With HSE06 with spin-orbit coupling, we obtain for SnPbBa in P21/m, No. 11 a HSE06 band gap including spin–orbit coupling of 0.00 eV and an E_inv (HSE06, negative for inverted bands) of -2.13 eV.